DFT results

Q: What does r2SCAN + spin-orbit coupling give for tetragonal Sc2CoPd [P4/mmm, no. 123]?
A: The magnetic anisotropy constant is 0.14 MJ/m³.

Q: What does r2SCAN + spin-orbit coupling give for Mn2FeIr [I-4m2]?
A: The magnetic anisotropy constant is 5.08 MJ/m³, the magnetic anisotropy energy is 0.57 meV per magnetic atom, the magnetic anisotropy field is 18 T, the magnetic hardness parameter is 3.62, the bound on the energy product is 97 kJ/m³ and the spin magnetisation is 0.70 T.